DFT results

Compound	Space group	Case	Functional	Remark	Result
PtSe	P42/mmc	holes	r2SCAN with spin–orbit coupling	The undoped crystal's own electrons and holes change the coefficient by 10 μV/K or more up to 10¹⁸ per cm³ at 300 K, up to 10¹⁹ at 600 K and up to 10²⁰ at 900 K, and the second set's often at heavier doping and lower temperature too. Those values hang on the gap, and on giving electrons and holes the same relaxation time. r2SCAN usually makes a gap too narrow. HSE06 gives these bands a gap of 1.07 eV	Seebeck coefficient at 300 K (doping 1e+18 per cm³) 597 μV/K; Seebeck coefficient at 300 K (doping 1e+19 per cm³) 444 μV/K; Seebeck coefficient at 300 K (doping 1e+20 per cm³) 253 μV/K; Seebeck coefficient at 300 K (doping 1e+21 per cm³) 99 μV/K
CuAl₃Se₅	P1	negative charge carriers (e⁻)	HSE06 with spin–orbit coupling	-	Seebeck coefficient at 300 K (doping 1e+18 per cm³) -290 μV/K; Seebeck coefficient at 300 K (doping 1e+19 per cm³) -125 μV/K; Seebeck coefficient at 300 K (doping 1e+20 per cm³) -89 μV/K; Seebeck coefficient at 300 K (doping 1e+21 per cm³) -28 μV/K
Ge₂TeS₂	Cc	negative charge carriers (e⁻)	HSE06 with spin–orbit coupling	-	Seebeck coefficient at 300 K (doping 1e+18 per cm³) -568 μV/K; Seebeck coefficient at 300 K (doping 1e+19 per cm³) -373 μV/K; Seebeck coefficient at 300 K (doping 1e+20 per cm³) -198 μV/K; Seebeck coefficient at 300 K (doping 1e+21 per cm³) -63 μV/K
dolomite-type MgSn(BO₃)₂	-	p-type carriers	HSE06 with spin–orbit coupling	-	Seebeck coefficient at 300 K (doping 1e+18 per cm³) 815 μV/K; Seebeck coefficient at 300 K (doping 1e+19 per cm³) 617 μV/K; Seebeck coefficient at 300 K (doping 1e+20 per cm³) 419 μV/K; Seebeck coefficient at 300 K (doping 1e+21 per cm³) 226 μV/K
Ga(IO3)3	P63	electrons	r2SCAN with spin–orbit coupling	-	Seebeck coefficient at 300 K (doping 1e+18 per cm³) -634 μV/K; Seebeck coefficient at 300 K (doping 1e+19 per cm³) -436 μV/K; Seebeck coefficient at 300 K (doping 1e+20 per cm³) -243 μV/K; Seebeck coefficient at 300 K (doping 1e+21 per cm³) -52 μV/K
BaV₂O₆	C2/m	negative charge carriers (e⁻)	HSE06 with spin–orbit coupling	The electrons are so heavy that they may hop rather than move in bands, which the calculation assumes	Seebeck coefficient at 300 K (doping 1e+18 per cm³) -856 μV/K; Seebeck coefficient at 300 K (doping 1e+19 per cm³) -658 μV/K; Seebeck coefficient at 300 K (doping 1e+20 per cm³) -460 μV/K; Seebeck coefficient at 300 K (doping 1e+21 per cm³) -262 μV/K
Na₂GeO₃	Cmc2₁	p-type carriers	HSE06 with spin–orbit coupling	-	Seebeck coefficient at 300 K (doping 1e+18 per cm³) 757 μV/K; Seebeck coefficient at 300 K (doping 1e+19 per cm³) 559 μV/K; Seebeck coefficient at 300 K (doping 1e+20 per cm³) 362 μV/K; Seebeck coefficient at 300 K (doping 1e+21 per cm³) 178 μV/K
ScF3	Pm-3m	electrons	HSE06 with spin–orbit coupling	-	Seebeck coefficient at 300 K (doping 1e+18 per cm³) -740 μV/K; Seebeck coefficient at 300 K (doping 1e+19 per cm³) -542 μV/K; Seebeck coefficient at 300 K (doping 1e+20 per cm³) -344 μV/K; Seebeck coefficient at 300 K (doping 1e+21 per cm³) -156 μV/K
KF	Fm-3m	electrons	HSE06 with spin–orbit coupling	-	Seebeck coefficient at 300 K (doping 1e+18 per cm³) -416 μV/K; Seebeck coefficient at 300 K (doping 1e+19 per cm³) -224 μV/K; Seebeck coefficient at 300 K (doping 1e+20 per cm³) -74 μV/K
Zr₂Al₄C₅	R-3m	p-type carriers	r2SCAN with spin–orbit coupling	The undoped crystal's own electrons and holes change the coefficient by 10 μV/K or more up to 10²¹ per cm³ at 300 K, up to 10²¹ at 600 K and up to 10²¹ at 900 K, and the second set's often at heavier doping and lower temperature too. Those values, of which some even have their sign reversed, hang on the overlap, and on giving electrons and holes the same relaxation time. r2SCAN can close a real gap. HSE06 gives these bands no gap	Seebeck coefficient at 300 K (doping 1e+18 per cm³) -3 μV/K; Seebeck coefficient at 300 K (doping 1e+19 per cm³) -3 μV/K; Seebeck coefficient at 300 K (doping 1e+20 per cm³) -3 μV/K; Seebeck coefficient at 300 K (doping 1e+21 per cm³) -1 μV/K
Ba₃Sr₃Sb₂N₂	P6₃/mmc	p-type carriers	r2SCAN with spin–orbit coupling	The undoped crystal's own electrons and holes change the coefficient by 10 μV/K or more up to 10¹⁸ per cm³ at 900 K, and the second set's often at heavier doping and lower temperature too. Those values hang on the gap, and on giving electrons and holes the same relaxation time. r2SCAN usually makes a gap too narrow. HSE06 gives these bands a gap of 1.25 eV	Seebeck coefficient at 300 K (doping 1e+18 per cm³) 347 μV/K; Seebeck coefficient at 300 K (doping 1e+19 per cm³) 170 μV/K; Seebeck coefficient at 300 K (doping 1e+20 per cm³) 74 μV/K
SrCu₂GeS₄	P3₂21	negative charge carriers (e⁻)	r2SCAN with spin–orbit coupling	-	Seebeck coefficient at 300 K (doping 1e+18 per cm³) -513 μV/K; Seebeck coefficient at 300 K (doping 1e+19 per cm³) -317 μV/K; Seebeck coefficient at 300 K (doping 1e+20 per cm³) -140 μV/K; Seebeck coefficient at 300 K (doping 1e+21 per cm³) -36 μV/K
Ag2ZnAlF7	Imma	holes	HSE06 with spin–orbit coupling	The holes are so heavy that they may hop rather than move in bands, which the calculation assumes	Seebeck coefficient at 300 K (doping 1e+18 per cm³) 803 μV/K; Seebeck coefficient at 300 K (doping 1e+19 per cm³) 604 μV/K; Seebeck coefficient at 300 K (doping 1e+20 per cm³) 406 μV/K; Seebeck coefficient at 300 K (doping 1e+21 per cm³) 208 μV/K
CdZnSe₂	R3m	negative charge carriers (e⁻)	r2SCAN with spin–orbit coupling	-	Seebeck coefficient at 300 K (doping 1e+18 per cm³) -218 μV/K; Seebeck coefficient at 300 K (doping 1e+19 per cm³) -74 μV/K
Ba2YNbO6	I4/m	electrons	r2SCAN with spin–orbit coupling	-	Seebeck coefficient at 300 K (doping 1e+18 per cm³) -665 μV/K; Seebeck coefficient at 300 K (doping 1e+19 per cm³) -467 μV/K; Seebeck coefficient at 300 K (doping 1e+20 per cm³) -271 μV/K; Seebeck coefficient at 300 K (doping 1e+21 per cm³) -94 μV/K
ZnHfN₂	P3m1	negative charge carriers (e⁻)	HSE06 with spin–orbit coupling	-	Seebeck coefficient at 300 K (doping 1e+18 per cm³) -702 μV/K; Seebeck coefficient at 300 K (doping 1e+19 per cm³) -504 μV/K; Seebeck coefficient at 300 K (doping 1e+20 per cm³) -310 μV/K; Seebeck coefficient at 300 K (doping 1e+21 per cm³) -132 μV/K
ZnAl₂SeS₃	P1	negative charge carriers (e⁻)	HSE06 with spin–orbit coupling	-	Seebeck coefficient at 300 K (doping 1e+18 per cm³) -373 μV/K; Seebeck coefficient at 300 K (doping 1e+19 per cm³) -190 μV/K; Seebeck coefficient at 300 K (doping 1e+20 per cm³) -93 μV/K; Seebeck coefficient at 300 K (doping 1e+21 per cm³) -33 μV/K
Ba₃CaTi₂O₈	P-3m1	p-type carriers	r2SCAN with spin–orbit coupling	-	Seebeck coefficient at 300 K (doping 1e+18 per cm³) 788 μV/K; Seebeck coefficient at 300 K (doping 1e+19 per cm³) 590 μV/K; Seebeck coefficient at 300 K (doping 1e+20 per cm³) 391 μV/K; Seebeck coefficient at 300 K (doping 1e+21 per cm³) 191 μV/K
Sr₂SiSe₂S₂	P2₁/m	negative charge carriers (e⁻)	r2SCAN with spin–orbit coupling	-	Seebeck coefficient at 300 K (doping 1e+18 per cm³) -511 μV/K; Seebeck coefficient at 300 K (doping 1e+19 per cm³) -314 μV/K; Seebeck coefficient at 300 K (doping 1e+20 per cm³) -132 μV/K; Seebeck coefficient at 300 K (doping 1e+21 per cm³) -52 μV/K
Ag₄CdSi₂S₇	Cc	negative charge carriers (e⁻)	HSE06 with spin–orbit coupling	-	Seebeck coefficient at 300 K (doping 1e+18 per cm³) -312 μV/K; Seebeck coefficient at 300 K (doping 1e+19 per cm³) -135 μV/K; Seebeck coefficient at 300 K (doping 1e+20 per cm³) -36 μV/K
Sr₂CrN₃	P-1	negative charge carriers (e⁻)	r2SCAN with spin–orbit coupling	The undoped crystal's own electrons and holes change the coefficient by 10 μV/K or more up to 10¹⁹ per cm³ at 900 K, and the second set's often at heavier doping and lower temperature too. Those values hang on the gap, and on giving electrons and holes the same relaxation time. r2SCAN usually makes a gap too narrow. HSE06 gives these bands a gap of 1.94 eV	Seebeck coefficient at 300 K (doping 1e+18 per cm³) -628 μV/K; Seebeck coefficient at 300 K (doping 1e+19 per cm³) -430 μV/K; Seebeck coefficient at 300 K (doping 1e+20 per cm³) -236 μV/K; Seebeck coefficient at 300 K (doping 1e+21 per cm³) -71 μV/K
Pb₂PdCl₆	P2₁/c	negative charge carriers (e⁻)	HSE06 with spin–orbit coupling	The electrons are so heavy that they may hop rather than move in bands, which the calculation assumes	Seebeck coefficient at 300 K (doping 1e+18 per cm³) -725 μV/K; Seebeck coefficient at 300 K (doping 1e+19 per cm³) -526 μV/K; Seebeck coefficient at 300 K (doping 1e+20 per cm³) -329 μV/K; Seebeck coefficient at 300 K (doping 1e+21 per cm³) -136 μV/K
MgTa₂S₄	Imm2	negative charge carriers (e⁻)	HSE06 with spin–orbit coupling	-	Seebeck coefficient at 300 K (doping 1e+18 per cm³) -498 μV/K; Seebeck coefficient at 300 K (doping 1e+19 per cm³) -305 μV/K; Seebeck coefficient at 300 K (doping 1e+20 per cm³) -148 μV/K; Seebeck coefficient at 300 K (doping 1e+21 per cm³) -53 μV/K
PbZrO₃	Pnma	negative charge carriers (e⁻)	HSE06 with spin–orbit coupling	-	Seebeck coefficient at 300 K (doping 1e+18 per cm³) -388 μV/K; Seebeck coefficient at 300 K (doping 1e+19 per cm³) -200 μV/K; Seebeck coefficient at 300 K (doping 1e+20 per cm³) -70 μV/K; Seebeck coefficient at 300 K (doping 1e+21 per cm³) -34 μV/K